* CaCu5-type Pt5Sr: r2SCAN ρλ along the worst axis 15.4 ×10⁻¹⁶ Ω m²
* La4FeBi2 intermetallic (I4/mmm, No. 139): r²SCAN+rVV10 ρλ along the worst axis 28.0 ×10⁻¹⁶ Ω m², charge-current spin polarization P_j -13 %
* Ti4Ir3Zn intermetallic (Fmmm, No. 69): r2SCAN ρλ along the worst axis 16.5 ×10⁻¹⁶ Ω m²
* La2Cu3Sn6 (Cmcm): r2SCAN ρλ along the worst axis 53.3 ×10⁻¹⁶ Ω m²
* LaZr2Zn (P4mm): r2SCAN ρλ along the worst axis 24.0 ×10⁻¹⁶ Ω m²
* Ba5Mg intermetallic (P4/mmm, No. 123): r2SCAN ρλ along the worst axis 73.5 ×10⁻¹⁶ Ω m², charge-current spin polarization P_j 6 %
* Ca2Pd6Zn9 (P6/mmm): r2SCAN ρλ along the worst axis 23.7 ×10⁻¹⁶ Ω m²
* La5BiSe4 (Immm): r²SCAN+rVV10 ρλ along the worst axis 26.1 ×10⁻¹⁶ Ω m²
* strontium rhodium arsenide SrRh4As3 (P4/mmm, No. 123): r2SCAN ρλ along the worst axis 29.4 ×10⁻¹⁶ Ω m²
* Sc2Ga intermetallic (P63/mmc, No. 194): r2SCAN ρλ along the worst axis 22.9 ×10⁻¹⁶ Ω m², charge-current spin polarization P_j 49 %
* Y5Rh4Zn (P4/mmm): r2SCAN ρλ along the worst axis 30.7 ×10⁻¹⁶ Ω m²
* Sn4BiSbTe2 (P2/m): r²SCAN+rVV10 ρλ along the worst axis 12.4 ×10⁻¹⁶ Ω m²